Task: estimate the rVV10 result for monoclinic Sn2ZrF8 (C2/m).
Answer: volume of the conventional unit cell 377.3 Å³ and number of atoms in the cell 22

Task: estimate the r²SCAN+rVV10 result for orthorhombic CuCdGaS3 (C2221).
Answer: unit-cell volume (Z = 4) 489.4 Å³ and volume per atom 20.39 Å³

Q: What does PBEsol give for rhombohedral Ca2Pt3Zn (R-3m)?
A: The volume of the unit cell (hexagonal axes, Z = 3) is 324.1 Å³ and the volume per atom is 18.01 Å³.

Task: estimate the r2SCAN result for orthorhombic HfNiCuAl (Imm2).
Answer: cell volume V (8 atoms) 113.3 Å³

Q: What does PBEsol give for TiMoSi4 (Amm2)?
A: The unit cell volume is 166.3 Å³ and the number of atoms in the cell is 12.

Task: estimate the PBEsol result for orthorhombic SiGe (Imm2).
Answer: volume of the conventional unit cell 255.4 Å³ and number of formula units Z 6

Task: estimate the PET-OMAD-S (machine-learned potential) result for MgPb3TeSe3 (Pm).
Answer: unit cell volume (8 atoms) 223.9 Å³ and volume per atom 27.99 Å³

Q: What does r2SCAN give for Rb2Na2TiO4 (I-42m)?
A: The unit-cell volume is 379.6 Å³ and the number of atoms in the cell is 18.